CdSrHg2 (No. 225) was studied in r2SCAN, where its volume of the conventional unit cell (Z = 4) equals 420.5 Å³.
CsCdAs3O6 (No. 146) was studied in r2SCAN, where its volume of the conventional unit cell (hexagonal axes, Z = 3) equals 663.6 Å³.
WMo2Cr3 (No. 65) was studied in r2SCAN, where its volume of the conventional unit cell equals 163.7 Å³ and its number of atoms in the cell equals 12.
Within r2SCAN, Rh2CdLi3 (No. 65) is found to have a volume of the conventional unit cell of 173.5 Å³, a number of formula units Z of 2 and a volume per atom of 14.46 Å³.